We ran DFT-HSE06 on Ba3CdPtO6 [R-3c] and found that its calculated Eg (direct) is 4.02 eV, its calculated energy gap including spin-orbit interaction is 3.69 eV and its calculated SOC-corrected minimum direct gap is 3.81 eV.

When Zr6Pd7Ga16 [Fm-3m, #225] is calculated with DFT-r2SCAN, the number of electrons in occupied 4d states per Zr atom is 3.1, the occupied Zr 4d band center relative to the Fermi level is -2.04 eV, the number of electrons in occupied 4d states per Pd atom is 9.2, the occupied Pd 4d band center relative to the Fermi level is -4.20 eV, the number of electrons in occupied 4s states per Ga atom is 1.0 and the occupied Ga 4s band center relative to the Fermi level is -7.14 eV.

When Eu(TeO3)I [P2_1/c, #14] is calculated with r²SCAN+rVV10, the ΔE_hull is 0.0 meV atom⁻¹, the crystal binding energy relative to isolated atoms is 4.41 eV per atom, the density ρ is 6.23 g/cm³ and the DFT+SOC formation energy is -1.929 eV per atom.

When Cu4P2BrCl [I-4, #82] is calculated with vdW-DF2, the density of states N(E) averaged over approximately EF ± 0.2 eV is 0.424 states/eV per atom.

When AlGeTe3 [P-31m, #162] is calculated with G0W0@r²SCAN (with r²SCAN's spin-orbit coupling added), the calculated minimum direct band gap (G0W0+SOC) is 1.75 eV and the lowest direct bandgap relative to the fundamental bandgap (one-shot GW with spin-orbit interaction) is 0.09 eV.

We ran r²SCAN+rVV10 on RbLiNbCl6 [P-31c, #163] and found that its onset of opposite-spin states below the top of the valence band is 2.60 eV and its energy separation between the spin-up and spin-down conduction band minima is 0.44 eV.

We ran r²SCAN with spin–orbit coupling on n-type conduction in Sb2F7 [P2_1/m, #11] and found that its S (300 K, doping 1e+18 cm⁻³) is -649 μV/K, its S (300 K, doping 1e+19 cm⁻³) is -451 μV/K, its S (300 K, doping 1e+20 cm⁻³) is -260 μV/K and its S (300 K, doping 1e+21 cm⁻³) is -93 μV/K.

We ran r²SCAN+U+rVV10 on FeBAs2O6 [C2/c] and found that its in-plane electron effective mass is 15 m0, its n-type DOS effective mass is 9.7 m0, its Nc at 300 K is 7.6e+20 cm⁻³, its energy of the next same-spin conduction band above the lowest conduction band is 0.12 eV, its effective mass of holes is 5.3 m0 and its hole effective mass parallel to the layers is 5.9 m0.

We ran r²SCAN+rVV10 on (C4H8N10)Cl2·2H2O [P-1, #2] and found that its E_f is -0.27 eV per atom.

We ran DFT-r2SCAN on Ba3Sr3Ga4 [Amm2] and found that its d ln μ/d ln V of the magnetic moment μ is 1.94 and its bulk modulus under hydrostatic loading is 21.1 GPa.

We ran SevenNet-0 (machine-learned potential) on ZrTaW2C4 [P21/m] and found that its volume per atom is 11.3 Å³/atom.

When Mo_Ga in monoclinic gallia is calculated with PBE0, the (+3/+2) thermodynamic transition level above the valence band edge is 1.73 eV, the (+2/+1) thermodynamic transition level above the valence band edge is 2.44 eV and the (+1/0) thermodynamic transition level above the valence band edge is 3.52 eV.

When cubic MgPd(100)/trigonal SrMg2Bi2(10-11) is calculated with r²SCAN+rVV10 (remark: this method failed a lab check: work of separation), the ideal work of separation is 1.66 J/m2.

We ran DFT-HSE06 on KNaUF6 [P-3] and found that its calculated energy gap is 3.70 eV.

When CuGe2As3 [Imm2, #44] is calculated with DFT-r2SCAN, the wavelength of the reflectance dip is 620 nm and the R at the reflectance dip is 40 %.

When La2Ni2Ga [C2/c] is calculated with DFT-r2SCAN, the E_f is -0.46 eV per atom.

We ran DFT-r2SCAN on In2Sn [Fm-3m, #225] and found that its unscreened Drude plasma frequency ħω_p is 4.74 eV, its lowest plasmon energy is 11.62 eV, its plasmonic FOM (−Re ε/Im ε) at 633 nm is 0.65, its total solar absorptance of an opaque surface is 25 %, its luminous transmittance of a 10 nm thick film is 18 % and its mean imaginary dielectric constant ε₂ due to interband transitions at wavelengths of 800 to 2500 nm is 81.

When N_i in La4N2Se3 [C2/c, #15] is calculated with DD-RSH-CAM (remark: further charges may be stable), the (+3/+1) thermodynamic transition level above the valence band edge is 1.22 eV, the (+3/+1) thermodynamic transition level below the conduction band edge is 1.38 eV, the (+1/0) thermodynamic transition level above the valence band edge is 1.65 eV, the (+1/0) thermodynamic transition level below the conduction band edge is 0.95 eV, the (0/−1) thermodynamic transition level above the valence band edge is 1.77 eV and the (0/−1) thermodynamic transition level below the conduction band edge is 0.83 eV.

We ran DFT-r2SCAN on Ti3CuIn [C2/m, #12] and found that its max. atomic-sphere spin moment ms is 0.89 μ_B.

When RbSnBr2F [P2_1/m, #11] is calculated with r²SCAN+rVV10, the n-type DOS effective mass is 0.68 m0, the Nc at 300 K is 1.4e+19 cm⁻³, the energy separation between the two lowest conduction bands is 0.31 eV, the effective mass of holes is 1.1 m0, the mdh* is 1.7 m0 and the effective density of states in the valence band at 300 K is 5.6e+19 cm⁻³.

We ran r²SCAN+rVV10 on Cd4Te3S [Pmm2] and found that its ΔE_hull is 21 meV atom⁻¹, its crystal binding energy relative to isolated atoms is 2.55 eV per atom, its density ρ is 5.62 g/cm³ and its DFT+SOC formation energy is -0.557 eV per atom.

When YMg2As2 [P-3m1, #164] is calculated with DFT-r2SCAN, the density of states at the Fermi level is 0.29 per eV per atom.

When NiCu [P-3m1, #164] is calculated with DFT-r2SCAN, the E_f is 0.04 eV per atom.

We ran DFT-r2SCAN on Fe2Ni6Ga [C2/m, #12] and found that its shear modulus of elasticity is 82.8 GPa, its Young's modulus is 218 GPa, its Poisson's ratio is 0.31, its density ρ is 8.85 g/cm³, its bulk modulus under hydrostatic loading is 195 GPa and its A^U is 1.4.

When ZnSbN [Cm] is calculated with r²SCAN+rVV10, the Fermi-level DOS including spin-orbit effects is 0.18 per eV per atom.

We ran r²SCAN+rVV10 on CsLa8Au2Ge2As5Te2 [R3m, #160] and found that its surface energy of the most stable facet and termination is 1.14 J/m2 and its work function ϕ of the energetically favoured termination of the easiest-to-form crystal face is 3.46 eV.

We ran r²SCAN+rVV10 on hexagonal MoTe2(0001)/monoclinic ZnSiO3(110) and found that its ideal work of separation is 0.40 J/m2, its shortest nearest-neighbor distance across the interface is 2.93 Å and its dipole-induced potential shift at the interface is -0.66 eV.

When Na2MnSnS4 [P2/m, #10] is calculated with r²SCAN+rVV10, the shear modulus of elasticity is 35 GPa and the Young's modulus is 86 GPa.

When Na2CoSi4O10 [P-1, #2] is calculated with r²SCAN+U (remark: without LO-TO splitting), the highest Γ-point phonon frequency is 1129 cm⁻¹.

We ran an optimally tuned hybrid (PBE-based) on Ba3ZnO4 [Pnma, #62] and found that its SR exact-exchange weight from optimal tuning is 22.8 % and its spread Ω of the Wannier function used in the optimal tuning is 1.89 Å².

We ran r²SCAN+rVV10 on tetragonal TaTe4(100)/hexagonal CdS(11-20) and found that its shortest nearest-neighbor distance across the interface is 2.87 Å and its dipole-induced potential shift at the interface is -0.46 eV.

When Ba2PdGaAl6 [R-3m, #166] is calculated with DFT-r2SCAN, the average volume of barium atoms by Bader partitioning is 29.5 Å3, the average volume of palladium atoms by Bader partitioning is 38.7 Å3, the average volume of gallium atoms by Bader partitioning is 29.0 Å3 and the average volume of aluminum atoms by Bader partitioning is 18.4 Å3.